Simulation summary

scandium molybdenum oxide ScMoO2 in C2/c, no. 15; spin-polarised G0W0@HSE06 (with r²SCAN+U's spin-orbit coupling added); exchange splitting of the conduction band minimum from G0W0 on top of HSE06 including spin-orbit coupling 0.00 eV; energy of the lowest unoccupied d state above the CBM (G0W0 on HSE06, with SOC) 1.06 eV